Calculated properties

Compound  Symmetry  Case  Theory  Band gap of the bands used, in HSE06 with spin-orbit coupling [eV]
AlInCu₂Se₃S  P1  -  r2SCAN's bands fitted to HSE06's (with spin-orbit coupling)  1.56
intermetallic BaMg₄SnBi₂  R3̄m  temperature: 900, bands: hse06, carriers: electrons, doping: 19  r2SCAN's bands fitted to HSE06's (with spin-orbit coupling)  0.31
BiSiSe₃  R3̄  temperature: 600, bands: hse06, carriers: electrons, doping: 19  r2SCAN's bands fitted to HSE06's (with spin-orbit coupling)  0.72
ZnSb₂ (zinc antimonide)  P4₁2₁2  temperature: 600, bands: hse06, carriers: electrons, doping: 19  r2SCAN's bands fitted to HSE06's (with spin-orbit coupling)  1.23